Within HSE06, neutral antisite niobium on the ruthenium sublattice (Nb(Ru)) (8-fold site) in tetragonal AlRu₃Nb₂ (space group #123) (24-atom cell) is found to have a density of states within about 0.4 eV of the Fermi energy of 0.261 states/eV per atom.

Niobium at the zirconium position (Nb(Zr)) in rhombohedral ZrYN₂ (space group #166) (1 in 7) was studied in HISS, where its density of states within about 0.4 eV of the Fermi energy equals 0.164 states/eV per atom.

hexagonal niobium ditelluride (NbTe₂) (space group #187) (-2% uniaxial strain along [1-100]) was studied in rVV10, where its density of states within about 0.4 eV of the Fermi energy equals 0.816 states/eV per atom, its total energy per atom referenced to zero strain equals 2.585 meV atom⁻¹ and its applied uniaxial stress (σ > 0 for tension) equals -1.621 GPa.

Within r²SCAN, NiV2S4 (space group C2/m) (on the lattice of NiAl2S4) is found to have a density of states within about 0.4 eV of the Fermi energy of 0.293 states/eV per atom, a degree of spin polarisation around E_F of 76.15 % and a maximum atom-resolved spin moment of 1.821 μ_B.

Within BEEF-vdW, orthorhombic Ga₃CdLa (space group #22) is found to have a density of states within about 0.4 eV of the Fermi energy of 0.437 states/eV per atom.

triclinic Ti₂VTaSe₈ (space group #2) (on the lattice of TaVSn2Se8) was studied in SCAN+rVV10, where its density of states within about 0.4 eV of the Fermi energy equals 0.310 states/eV per atom, its degree of spin polarisation around E_F equals 38.18 % and its maximum atom-resolved spin moment equals 1.902 μ_B.

Within HSE06, a neutral palladium monovacancy (V(Pd)) in orthorhombic AuPd (space group #51) (32-atom cell) is found to have a density of states within about 0.4 eV of the Fermi energy of 0.407 states/eV per atom.

Within rev-vdW-DF2, hexagonal AlTa₂TiC₂ (space group #194) is found to have a density of states within about 0.4 eV of the Fermi energy of 0.283 states/eV per atom.